Computed values

r2SCAN gives Zn₇S₅SeTe in R3m a volume per atom of 21.2 Å3/atom. r2SCAN+rVV10 predicts that CdAlAsSe in R3m has an average on-site force constant of Cd of 98 N/m, an average on-site force constant of Al of 150 N/m, an average on-site force constant of As of 161 N/m and an average on-site force constant of Se of 136 N/m. r2SCAN+rVV10 gives PbSe₂ in P3̄m1 a volume per atom of 25.9 Å3/atom. In experiments on SnS (Pnma), the shear modulus is 14.5 GPa (ultrasonic pulse echo), the Young's modulus is 39.6 GPa (ultrasonic pulse echo), the Poisson's ratio is 0.37 (ultrasonic pulse echo) and the density is 5.27 g/cm³. In experiments on SnS (gamma), the bulk modulus is 86 GPa. r2SCAN+rVV10 predicts that SnS in Amm2 has a shear modulus G of 17.7 GPa, a modulus of elasticity in tension of 43.4 GPa, a Poisson's ratio σ of 0.22, a D_calc of 4.88 g/cm3, a bulk modulus of 23.5 GPa and an elastic anisotropy index Aᵁ of 1.5. r2SCAN predicts that Co₄MnSe₈ in F4̄3m (at a temperature of 300 K) has a 50% thermal conductivity accumulation frequency at 100 nm grain size of 53 1/cm and a 90% thermal conductivity accumulation frequency at 100 nm grain size of 118 1/cm. r2SCAN+U gives ZnInMoF6 in P312 a Vzz at the F nucleus of -6.99 ×10²¹ V/m² and a F-site field-gradient asymmetry parameter of 0.73. r2SCAN predicts that CsTi₆C₄O₄ in P2₁/m has a calculated band gap of 0.00 eV. r2SCAN+rVV10 predicts that V₂MoS₆ in P6₃/mmc has a volume per atom of 17.8 Å3/atom.